DFT results

[DFT-r2SCAN] MnRh4CuIn2 (P4/mmm, No. 123): net magnetic moment μ = 0.00 Bohr magnetons per atom
[DFT-r2SCAN] Zn8As5P (F-43m, No. 216): number of 3d electrons per zinc atom in filled states = 10, occupied Zn 3d band center relative to the Fermi level = -7.21 eV, number of 4s electrons per arsenic atom in filled states = 1.8, occupied As 4s band center relative to the Fermi level = -10.91 eV, number of 4p electrons per arsenic atom in filled states = 4.5, occupied As 4p band center relative to the Fermi level = -2.79 eV
[DFT-r2SCAN] Cs5SiBiAs2 (P21/m), (20-1) surface: E_surf = 0.12 J m⁻²
[DFT-r2SCAN] LaAg2Al10 (Fmmm): ΔEf = -0.14 eV/atom
[DFT (LDA)] F (I4/mmm): volume per atom = 9.6 Å³ per atom
[DFT-r2SCAN] V6FeGe (Pm-3): compression modulus = 186 GPa
[DFT-HSE06] 4H-SiC (P63mc, No. 186), pair made of a substitutional S impurity at the C site and interstitial H (remark: shallow levels aren't counted): lowest stable charge state = 1 e
[r²SCAN+rVV10] Ir (111) on top of ZrO2-terminated BaZrO3 (001) (cubic perovskite type) (remark: this method failed a lab check: a work of adhesion's change between two substrates): reversible work per unit area to separate the interface into two free surfaces = 1.32 J m⁻², Wad (capped at 2γ_metal) = 1.32 J m⁻², Young contact angle θY = 123 degrees
[DFT-PBEsol] RbBrI6 (R-3m, No. 166): CBM effective mass = 0.22 mₑ
[DFT-HSE06] HfZrO4 (I41md, No. 109), (101) face, terminated by 2 O, with 2 O and HfZr3 beneath, from the bulk band edges: E_vac − E_VBM = 8.18 eV
[DFT-r2SCAN] K4PtO4 (C2/m, No. 12): electron density-of-states effective mass = 15 mₑ, NC (300 K) = 1.5e+21 cm⁻³, splitting between the lowest CB and the next like-spin CB = 0.16 eV, hole effective mass mh* = 30 mₑ, mh* (DOS) = 17 mₑ, hole effective density of states (Nv) at 300 K = 1.7e+21 cm⁻³
[DFT-r2SCAN] Ba7Al4Ge9 (Fmm2, No. 42), (111) face, Ge-terminated, with Ge and Ge beneath and, on the other side, BaGe-terminated, with Ge beneath: average surface energy = 0.59 J m⁻², average tensile surface stress (τ11 + τ22)/2 = 0.4 N/m
[DFT-r2SCAN] K2CuBi (Cmcm, No. 63): calculated min. direct gap = 1.29 eV, calculated fundamental gap including spin–orbit effects = 1.10 eV
[SevenNet-l3i5 (machine-learned potential)] MoCu2Au2 (P-3m1, No. 164): elastic modulus C44 = 6.34 GPa, Hill-averaged Poisson ratio = 0.431
[DFT-r2SCAN] Li3PS4 (Pmn21, No. 31), at 600 K: phonon thermal conductivity in the a direction inside one 100 nm grain = 1.6 W/(m·K), b-axis κph within one 100 nm crystallite = 1.4 W/(m·K), c-axis lattice thermal conductivity of a single 100 nm grain = 2.0 W/(m·K)
[optB88-vdW] Fe2TiO4 (Fd-3m, No. 227) (remark: doubtful: it includes the strain energy of another functional's geometry): ΔEf = -2.18 eV/atom [expt.: formation enthalpy = -1501.2 kJ/mol, or -2.2227 eV/atom (spinel, 298 K)]
[DFT-r2SCAN] Mo2Co5Ir (Amm2): C11 = 439 GPa, C12 = 122 GPa, C13 = 122 GPa, C22 = 393 GPa, C23 = 183 GPa, C33 = 459 GPa
[DFT-r2SCAN] ScIr5P (P4/mmm, No. 123): principal component of the electric field gradient at the scandium site = -0.60 ×10²¹ V/m², ηQ(Sc) = 0.00, magnitude of the Sc quadrupole coupling constant = 3.17 MHz, position of the highest-frequency peak in the scandium NQR spectrum = 0.679 MHz, principal component of the electric field gradient at the phosphorus site = 2.39 ×10²¹ V/m², ηQ(P) = 0.00
[r²SCAN+rVV10 with HSE06 band edges] ZrSeS/MgAl2Se4 bilayer (remark: unreliable, as it has next to no gap; this method failed a lab check: barrier for holes): ΔEv (MgAl2Se4 relative to ZrSeS) = 0.782 eV
[DFT-r2SCAN] Hf4Zr3Ti (Pmm2, No. 25): principal component of the electric field gradient at the titanium site = 0.32 ×10²¹ V/m², ηQ(Ti) = 0.94, magnitude of the Ti quadrupole coupling constant = 1.89 MHz, position of the highest-frequency peak in the titanium NQR spectrum = 0.366 MHz
[r²SCAN+U] CuFe2(AsO4)2(OH)2 (P-1, No. 2): energy above the ground-state hull = 0.0 meV/atom, density = 4.34 g/cm3
[r²SCAN+U shifted to the HSE06 gap] Cs2LiCeCl6 (Fm-3m, No. 225): optical absorption edge at 10 μm⁻¹ (direct transitions only) = 7.84 eV, direct absorption coefficient at 589 nm = 0.00 per μm, photovoltaic efficiency limit of a 0.5 μm film from direct optical transitions = 0.0 %
[DFT-r2SCAN] Cs2Rb3NpO6 (C2/m, No. 12): ΔEf = -2.15 eV/atom
[DFT-r2SCAN] Ag4SnF10 (I4/m, No. 87): free-carrier plasma frequency = 0.49 eV, Fermi velocity vF (rms) = 0.54 ×10⁵ m/s, ρ0λ product = 128 ×10⁻¹⁶ Ω m², smallest intraband plasma frequency = 0.19 eV, highest plasma frequency ωp in any direction = 0.81 eV, ρλ product along the best axis = 51.4 ×10⁻¹⁶ Ω m²
[DFT-r2SCAN] Ca2Au3Ge (Pmm2, No. 25): real part of the dielectric constant at a wavelength of 633 nm = -0.50, imaginary part of the dielectric constant at a wavelength of 633 nm = 10
[DFT-r2SCAN] Hf2Ti3Rh (R-3m): volume per atom = 17.9 Å³ per atom
[DFT-r2SCAN] RbSc3O5 (Pnma, No. 62): CBM effective mass = 2.60 mₑ
[DFT-r2SCAN] NbPt2 (Immm, No. 71), at 600 K: phonon frequency below which 50% of the heat is carried = 81 cm^-1, phonon frequency below which 90% of the heat is carried = 185 cm^-1
[DFT-r2SCAN] Ti2SiC MAX phase, interstitial Al (remark: sensitive to the k-mesh): insertion voltage for a single Al atom = -0.43 V
[HSE06 + spin-orbit coupling] Cu2MgSiTeSe3 (Cm), electrons: Seebeck coefficient at 600 K and a carrier concentration of 1e+18 cm⁻³ = -374 μV K⁻¹, Seebeck coefficient at 600 K and a carrier concentration of 1e+19 cm⁻³ = -194 μV K⁻¹, Seebeck coefficient at 600 K and a carrier concentration of 1e+20 cm⁻³ = -96 μV K⁻¹
[DFT-r2SCAN] LaNi2Pt3 (P6/mmm, No. 191), neutral Ni-site vacancy: change in total supercell magnetisation on introducing a vacancy = 1.61 Bohr magnetons
[vdW-DF2] NbWCo4 (F-43m, No. 216): ΔEf = -0.05 eV/atom